Computed values

Compound & Space group & Case & Functional & Remark & 300 K emission peak width (FWHM) for capture of a CBM electron by the 0 charge state [eV] \\
\hline
Bi$_{3}$O$_{6}$Sc & R$\bar{3}$ & N$_{O}$, Wyck. 18f, x/a = 0.02, y/b = 0.17, z/c = 0.88 & r2SCAN with HSE06 band edges & further charges may be stable & 0.56 \\